Crystal & Symmetry & System & Theory & Remark & Result \\
\hline
Zr5ZnBi3 & P63/mcm & - & r2SCAN & - & reflectance (450 nm) 45 %; reflectance (550 nm) 49 %; reflectance (633 nm) 54 %; reflectance (650 nm) 55 % \\
Ca-In-Sn compound Ca$_{2}$In$_{5}$Sn & No. 55 & - & r2SCAN & - & bulk modulus 44 GPa \\
strontium bismuth fluoride (SrBiF$_{5}$) & No. 15 & - & r2SCAN & - & r2SCAN gap without the coupling 5.16 eV \\
Ga2HfBr6 & P-31m & - & r2SCAN & - & r2SCAN gap without the coupling 2.38 eV \\
IrZr on amorphous Al2O3 & - & - & r2SCAN & a learned potential made the glass; this method failed a lab check: effective work function on HfO₂ & effective work function 3.71 eV \\
BaIrSi & P4/nmm & - & r²SCAN+rVV10 & - & mean Bader basin volume (Ba) 38.9 Å³; mean Bader basin volume (Ir) 22.6 Å³; mean Bader basin volume (Si) 21.3 Å³ \\
Mn-Ni compound MnNi$_{2}$ & No. 12 & - & r2SCAN & - & plasma frequency 5.27 eV; rms Fermi velocity 5.14 ×10⁵ m/s; resistivity times mean free path 11.0 ×10⁻¹⁶ Ω m²; lowest plasma frequency 5.01 eV; highest plasma frequency 5.42 eV; resistivity times mean free path along best axis 9.92 ×10⁻¹⁶ Ω m² \\
In$_{2}$S$_{2}$BrI & No. 8 & - & r²SCAN+D3(BJ) & - & lowest optical phonon at the zone centre (negative if imaginary) 29.49 cm⁻¹ \\
BaSiO3 & R-3m & -1.5% uniaxial strain along [1-100] & PBEsol & without LO-TO splitting & top optical phonon 798 cm⁻¹ \\
Ba3SiO5 & I4/mcm & N on O's site, site 16l at 0.13 0.63 0.34 & r²SCAN with HSE06 band edges & - & emission width at 300 K (electron capture at charge 0) 0.66 eV \\
Pb$_{5}$SSe$_{3}$Te & No. 107 & - & WC & - & volume 29.5 Å³ per atom \\
silver lead chloride (Ag$_{2}$PbCl$_{6}$) & No. 15 & - & r²SCAN+rVV10 & - & mean Bader charge (Ag) 0.82 e; mean Bader charge (Pb) 1.35 e; mean Bader charge (Cl) -0.50 e \\
Ni-Ir compound NiIr$_{3}$ & No. 187 & - & r2SCAN & - & interband ε2 (3 eV) 24; interband ε2 (5 eV) 6.8 \\
tetragonal ZnGeP$_{2}$(110)/rhombohedral NaTmS$_{2}$(10$\bar{1}$4) interface & - & - & r²SCAN+rVV10 with HSE06 band edges & 4f levels left out & valence offset (film less substrate) 1.26 eV; conduction offset (film less substrate) -0.04 eV \\
Fe$_{2}$TeS$_{3}$ & No. 6 & - & r2SCAN & - & bulk modulus 59 GPa \\
Ti-V-Cu-Zn compound TiVCu$_{4}$Zn$_{2}$ & No. 123 & - & r2SCAN & - & mean Bader basin volume (Ti) 10.1 Å³; mean Bader basin volume (V) 10.8 Å³; mean Bader basin volume (Cu) 14.0 Å³; mean Bader basin volume (Zn) 13.0 Å³ \\
hafnium bismuth arsenide (Hf$_{2}$BiAs) & No. 160 & - & r2SCAN & - & energy of formation -0.68 eV per atom \\
Ir-Pt-Sn compound IrPtSn$_{2}$ & No. 164 & - & r2SCAN & - & states at Fermi level with spin-orbit coupling 0.40 per eV per atom \\
Sr2Cu2O5 & Pbam & dilute Hf solute & r2SCAN & it replaces Sr; with a chemical potential of -5.33 eV for the replaced atom & heat of solution from its element -9.97 eV \\
La-Co-Ag compound La$_{5}$CoAg$_{2}$ & No. 55 & - & r2SCAN & - & volume 30.1 Å³ per atom \\
Y3PdAl3Sn2 & P-62m & - & r2SCAN & - & resistivity times mean free path along worst axis 33.5 ×10⁻¹⁶ Ω m² \\
TiVGeC & No. 187 & - & r2SCAN & - & energy of formation -0.70 eV per atom \\
Ca$_{2}$AsP$_{7}$ & No. 1 & - & PET-OMAD-S (machine-learned potential) & without LO-TO splitting & top optical phonon 459 cm⁻¹ \\
Y-Ag-Ga compound Y$_{5}$Ag$_{4}$Ga & No. 123 & - & r2SCAN & - & resistivity times mean free path along worst axis 25.8 ×10⁻¹⁶ Ω m² \\